We ran DFT (r2SCAN) on Mg3Cs4H10 [Cmce] (evaluated at temperature T = 300 K) and found that its phononic part of the thermal conductivity is 1.9 W/mK, its κL (isotopically pure) is 2.0 W/mK, its lattice thermal conductivity of a polycrystal with 100 nm grains is 1.3 W/mK, its thermal diffusivity α (lattice only) is 1.4 mm²/s, its CV is 1.34 MJ/(m³ K) and its heat-capacity-weighted anharmonic linewidth (% of frequency) is 3.5.